{"formula": "Ti3AuO", "sg": "Cmcm", "xc": "DFT-r2SCAN", "unit cell volume (Z = 4) [Å³]": 281.6, "volume per atom [Å³]": 14.08}
{"formula": "Ca3AgAu2PSb2", "sg": "Amm2", "xc": "PET-OMat-S (machine-learned potential)", "unit cell volume (18 atoms) [Å³]": 423.3, "volume per atom [Å³]": 23.51}
{"formula": "FeSi-type osmium monosilicide", "sg": "P2₁3", "xc": "revPBE+D3", "unit cell volume (8 atoms) [Å³]": 104.6}
{"formula": "TiPdGe", "sg": "P-6m2", "xc": "DFT (LDA)", "volume of the unit cell [Å³]": 44.22, "number of formula units Z": 1}
{"formula": "strontium metaplumbate", "sg": "Pm-3m", "xc": "DFT-r2SCAN", "unit cell volume [Å³]": 75.65, "number of atoms in the cell": 5}
{"formula": "RbPuTe₂", "sg": "R-3m", "xc": "r²SCAN+rVV10", "conventional cell volume (hexagonal axes, 12 atoms) [Å³]": 463.2}
{"formula": "C₅H₁₀N₂O₇P₂", "sg": "P-1", "xc": "rVV10", "unit cell volume [Å³]": 471.3, "number of atoms in the cell": 52, "volume per atom [Å³]": 9.064}
{"formula": "HfRu2IrO8", "sg": "P2/m", "xc": "DFT-PBEsol", "volume of the unit cell [Å³]": 130.9, "number of atoms in the cell": 12, "volume per atom [Å³]": 10.91}
{"formula": "La5Bi4As", "sg": "I4/mmm", "xc": "r²SCAN+rVV10", "cell volume V [Å³]": 699.8, "number of atoms in the cell": 20}
{"formula": "Sn₅S₃Te₂", "sg": "Immm", "xc": "DFT (LDA)", "unit cell volume (20 atoms) [Å³]": 520.4}
{"formula": "CsTiPt₅Pb₂", "sg": "P4/mmm", "xc": "r²SCAN+rVV10", "cell volume (Z = 1) [Å³]": 202.6}
{"formula": "Sn₄As₃Se", "sg": "C2/m", "xc": "r²SCAN+rVV10", "unit cell volume [Å³]": 386.1, "number of atoms in the cell": 16}
{"formula": "ScCoPtAg", "sg": "Pmmm", "xc": "DFT-HSE06", "remark": "doubtful", "unit cell volume (Z = 1) [Å³]": 64.66}
{"formula": "Sc₆SiGeC₂", "sg": "Fm-3m", "xc": "HSE03", "unit cell volume (40 atoms) [Å³]": 691.4}
{"formula": "KCd4As3", "sg": "P4/mmm", "xc": "r²SCAN+rVV10", "volume of the unit cell (Z = 1) [Å³]": 206.8}
{"formula": "Pb₂GeF₈", "sg": "C2/m", "xc": "DFT-r2SCAN", "unit cell volume (22 atoms) [Å³]": 343.0, "volume per atom [Å³]": 15.59}
{"formula": "BaAgBiTe₃", "sg": "P2₁/m", "xc": "DFT-r2SCAN", "volume of the unit cell [Å³]": 420.7, "number of formula units Z": 2, "volume per atom [Å³]": 35.06}
{"formula": "antifluorite dimagnesium germanide", "sg": "Fm-3m", "xc": "DFT-r2SCAN", "unit cell volume (12 atoms) [Å³]": 258.1}
{"formula": "Sc₂Ir", "sg": "I4/mmm", "xc": "DFT-PBEsol", "volume of the conventional unit cell (6 atoms) [Å³]": 117.2}
{"formula": "Sr₃Mg₃In₂Ga", "sg": "P-62m", "xc": "DFT-HSE06", "unit cell volume (Z = 1) [Å³]": 269.5, "volume per atom [Å³]": 29.95}
{"formula": "LuTaN2F2", "sg": "P-4m2", "xc": "PET-MAD-S 1.6 (machine-learned potential)", "unit cell volume (Z = 1) [Å³]": 71.24}
{"formula": "indium monophosphide", "sg": "Cmc2₁", "xc": "DFT-PBEsol", "unit cell volume [Å³]": 203.1, "number of atoms in the cell": 8, "volume per atom [Å³]": 25.38}
{"formula": "Mn₂CrS₃", "sg": "Ibam", "xc": "DFT-r2SCAN", "volume of the conventional unit cell (24 atoms) [Å³]": 480.2, "volume per atom [Å³]": 20.01}
{"formula": "NdOs2", "sg": "P63/mmc", "xc": "DFT-r2SCAN", "unit cell volume (Z = 4) [Å³]": 224.8, "volume per atom [Å³]": 18.73}